Simulation summary

[r²SCAN] InZn2Mg [Amm2]: ε2^inter(3 eV) = 8.7, ε2^inter(5 eV) = 1.4
[r²SCAN] PaCo2Ir [P4/mmm]: ε2^inter(3 eV) = 27, ε2^inter(5 eV) = 17
[r²SCAN] Pd2BaSi [Cmcm]: ε2^inter(3 eV) = 9.2, ε2^inter(5 eV) = 4.7
[r²SCAN] RuMgY2 [Pnma]: ε2^inter(3 eV) = 12, ε2^inter(5 eV) = 4.9
[r²SCAN] GdScGe [I4/mmm]: ε2^inter(3 eV) = 11, ε2^inter(5 eV) = 8.9
[r²SCAN+rVV10] RhLaSr [P3m1]: ε2^inter(3 eV) = 11, ε2^inter(5 eV) = 3.4
[r²SCAN+rVV10] HfScSr2As4 [P2/m]: ε2^inter(3 eV) = 5.5, ε2^inter(5 eV) = 9.0
[r²SCAN] Ir2WTi3 [Cmmm]: ε2^inter(3 eV) = 17, ε2^inter(5 eV) = 14
[r²SCAN] SrRh6SbAs3 [P-6m2]: ε2^inter(0.5 eV) = 55, ε2^inter(0.75 eV) = 34, ε2^inter(1 eV) = 27, ε2^inter(1.25 eV) = 26, ε2^inter(1.5 eV) = 25, ε2^inter(2 eV) = 22
[r²SCAN] Ni12Ti2P7 [P-6]: ε2^inter(3 eV) = 14, ε2^inter(5 eV) = 7.5
[r²SCAN] Al2AuRhLa [P4/nmm]: ε2^inter(3 eV) = 9.7, ε2^inter(5 eV) = 6.7
[r²SCAN] AuPdNb2 [P4/mmm]: ε2^inter(0.5 eV) = 68, ε2^inter(0.75 eV) = 43, ε2^inter(1 eV) = 39, ε2^inter(1.25 eV) = 35, ε2^inter(1.5 eV) = 30, ε2^inter(2 eV) = 17
[r²SCAN+rVV10] LaCa2SrSe4 [P2/m]: ε2^inter(3 eV) = 0.28, ε2^inter(5 eV) = 7.0
[r²SCAN] In3Pt2IrY3 [P-62m]: ε2^inter(3 eV) = 12, ε2^inter(5 eV) = 9.2
[r²SCAN] GaRh5Ca2B2 [P4/mbm]: ε2^inter(3 eV) = 11, ε2^inter(5 eV) = 7.1
[r²SCAN] Al3AgY [I-4m2]: ε2^inter(3 eV) = 22, ε2^inter(5 eV) = 6.5